DFT results

Formula, Space group, Case, Method, Result
Ge0.976Hf0.024O2, "P42/mnm, tetragonal", random substitutional alloy, DFT-r2SCAN, alloy mixing energy E_mix 8.9 meV per atom; interaction parameter Ω 1.145 eV per shared site; volumetric mass density 6.32 g/cm3; V/V_Vegard − 1 0.1 %
tetragonal Mn2Al intermetallic, "I4/mmm, tetragonal", "(110)-oriented surface, 9.7 Å film", DFT-HSE06, work function Φ 4.8 eV
rhombohedral silver indium tin selenide (AgIn4SnSe8), "R3m, rhombohedral", -, r2SCAN+rVV10, volume per atom 27 A^3/atom
cubic ScPtZn2 intermetallic, "Fm-3m, cubic", -, DFT-r2SCAN, unscreened Drude plasma energy 5.35 eV; lowest plasmon excitation energy 15.06 eV; solar absorptance α_s (opaque) 46 %; visible transmittance T_vis at a film thickness of 10 nm 27 %; average interband contribution to Im(ε) in the 800–2500 nm range 10
monoclinic rubidium chromium vanadium oxide (RbCrV2O7), "P2/c, monoclinic", -, DFT-r2SCAN, E_f -2.5 eV atom⁻¹
orthorhombic barium rhodium oxide (Ba2RhO5), "Pnma, orthorhombic", -, DFT-r2SCAN, largest local spin moment inside an integration sphere 1.14 μ_B; ΔE (lowest non-altermagnetic order minus lowest altermagnetic order) -21 meV per magnetic atom
trigonal Sc3Zr4Tc16Zn intermetallic, "P3m1, trigonal", -, isotropic Eliashberg theory in r2SCAN, "superconducting critical temperature T_c (isotropic Migdal–Eliashberg, r2SCAN, with any spin–orbit coupling correction) 15.3 K"
orthorhombic gallium oxide (GaO), "Pbca, orthorhombic", -, DFT-r2SCAN, volumetric mass density 4.97 g/cm3; E_coh 4.61 eV atom⁻¹